Simulation summary

Crystal  Space group  Case  Theory  Remark  Result
Fm-3m Fe3Al(110) on F-43m GaN(110)  -  -  r2SCAN+rVV10  -  minimum interfacial distance 1.92 Å; interface dipole potential step ΔV 0.23 eV
La3YSb4  Cmmm  -  r2SCAN+rVV10  -  density of states at the Fermi level with spin-orbit coupling 0.10 per eV per atom
Ti4MnIr  No. 123  -  DFT-r2SCAN  -  C_abs/V of a small sphere in water (400–700 nm) 11 μm²/μm³; C_abs/V of a small sphere in water (700–1350 nm) 4.4 μm²/μm³
Zr–Al–O glass (18.2 at.% Zr, 18.2 at.% Al and 63.6 at.% O)  -  Ag interstitial  DFT-HSE06  this method missed its lab check; a learned potential made the glass; only 3 of 6 sites gave a value  site-to-site standard deviation of the vertical transition level (+1 → 0) relative to the valence band maximum 0.08 eV